Task: estimate the HSE06 result for FeO₆SbTi (P4₂nm).
Answer: calculated band gap 3.19 eV